First-principles data

| Formula | Symmetry | Method | Result |
|---|---|---|---|
| Mo1 Na1 O4 Rb1 | P2₁/m, monoclinic | r²SCAN | avg. Bader charge (Rb) 0.89 e; avg. Bader charge (Na) 0.90 e; avg. Bader charge (Mo) 2.65 e; avg. Bader charge (O) -1.11 e |
| Pt3 Sn4 Sr2 Zn1 | P4̄m2, tetragonal | r²SCAN | avg. Bader charge (Sr) 1.43 e; avg. Bader charge (Pt) -1.38 e; avg. Bader charge (Zn) -0.01 e; avg. Bader charge (Sn) 0.32 e |
| KDySiS4 | P21 | r²SCAN | avg. Bader charge (K) 0.86 e; avg. Bader charge (Dy) 2.00 e; avg. Bader charge (Si) 2.72 e; avg. Bader charge (S) -1.39 e |
| Cd1 Co1 O4 Pb1 | Imma, orthorhombic | r²SCAN+U | avg. Bader charge (Pb) 2.07 e; avg. Bader charge (Cd) 1.27 e; avg. Bader charge (Co) 1.41 e; avg. Bader charge (O) -1.19 e |
| As1 Co1 Hf1 Zr1 | P2₁/m, monoclinic | r²SCAN | avg. Bader charge (Hf) 1.51 e; avg. Bader charge (Zr) 1.47 e; avg. Bader charge (Co) -1.44 e; avg. Bader charge (As) -1.54 e |
| C1 N2 O2 Pr2 | P3̄m1, trigonal | r²SCAN | avg. Bader charge (Pr) 2.20 e; avg. Bader charge (C) 1.73 e; avg. Bader charge (O) -1.41 e; avg. Bader charge (N) -1.65 e |
| Ba3CdNb2O9 | P-3m1 | r²SCAN | avg. Bader charge (Ba) 1.61 e; avg. Bader charge (Cd) 1.34 e; avg. Bader charge (Nb) 2.82 e; avg. Bader charge (O) -1.31 e |
| Br4 Tl1 Y1 | C2/m, monoclinic | r²SCAN+rVV10 | avg. Bader charge (Tl) 0.70 e; avg. Bader charge (Y) 2.09 e; avg. Bader charge (Br) -0.70 e |
| Cs2Pt(CN)4 | Imma | r²SCAN | avg. Bader charge (Cs) 0.91 e; avg. Bader charge (Pt) 0.63 e; avg. Bader charge (C) 0.85 e; avg. Bader charge (N) -1.46 e |
| As1 Sn1 V6 | Pm3̄, cubic | r²SCAN | avg. Bader charge (V) 0.45 e; avg. Bader charge (Sn) -1.26 e; avg. Bader charge (As) -1.44 e |
| Sm2Mo4O15 | P-1 | r²SCAN | avg. Bader charge (Sm) 2.34 e; avg. Bader charge (Mo) 2.79 e; avg. Bader charge (O) -1.05 e |
| Ag1 Pd1 Pt2 Sc4 | R3̄m, rhombohedral | r²SCAN | avg. Bader charge (Sc) 1.64 e; avg. Bader charge (Pd) -1.37 e; avg. Bader charge (Pt) -2.08 e; avg. Bader charge (Ag) -1.01 e |
| Fe2 La1 Si1 | R3̄m, rhombohedral | r²SCAN | avg. Bader charge (La) 1.38 e; avg. Bader charge (Fe) -0.39 e; avg. Bader charge (Si) -0.59 e |
| Fe1 Ga1 | R3̄m, rhombohedral | r²SCAN | avg. Bader charge (Fe) 0.04 e; avg. Bader charge (Ga) -0.04 e |
| Ir2 Mg3 Ru1 Sn3 | P6̄2m, hexagonal | r²SCAN | avg. Bader charge (Mg) 1.61 e; avg. Bader charge (Ru) -1.27 e; avg. Bader charge (Ir) -1.92 e; avg. Bader charge (Sn) 0.09 e |
| SrCaMgZn | F-43m | r²SCAN | avg. Bader charge (Sr) 1.17 e; avg. Bader charge (Ca) 1.23 e; avg. Bader charge (Mg) -0.87 e; avg. Bader charge (Zn) -1.53 e |
| Ru1 Sb4 | C2/c, monoclinic | r²SCAN+rVV10 | avg. Bader charge (Ru) -0.40 e; avg. Bader charge (Sb) 0.10 e |
| B1 Mg1 Ni4 | P6/mmm, hexagonal | r²SCAN | avg. Bader charge (Mg) 1.64 e; avg. Bader charge (Ni) -0.35 e; avg. Bader charge (B) -0.25 e |
| I1 Mn1 Sb1 Se2 | C2/m, monoclinic | r²SCAN+rVV10 | avg. Bader charge (Mn) 1.17 e; avg. Bader charge (Sb) 1.02 e; avg. Bader charge (Se) -0.81 e; avg. Bader charge (I) -0.57 e |
| Cr1 F6 Mg1 Tl1 | Ima2, orthorhombic | r²SCAN+U | avg. Bader charge (Tl) 0.91 e; avg. Bader charge (Mg) 1.80 e; avg. Bader charge (Cr) 2.08 e; avg. Bader charge (F) -0.80 e |
| Ca2[B3O3(OH)6](OH)·3H2O | P-1 | r²SCAN | avg. Bader charge (Ca) 1.66 e; avg. Bader charge (H) 0.62 e; avg. Bader charge (B) 2.43 e; avg. Bader charge (O) -1.44 e |
| LaCrAl5 | P4/mmm | r²SCAN | avg. Bader charge (La) 1.00 e; avg. Bader charge (Cr) -0.75 e; avg. Bader charge (Al) -0.05 e |
| Co1 Ga5 V1 | P4/mmm, tetragonal | r²SCAN | avg. Bader charge (V) 0.89 e; avg. Bader charge (Co) -0.57 e; avg. Bader charge (Ga) -0.06 e |
| Nb2 Ru1 Te4 | C2/m, monoclinic | r²SCAN | avg. Bader charge (Ru) 0.00 e; avg. Bader charge (Nb) 1.05 e; avg. Bader charge (Te) -0.52 e |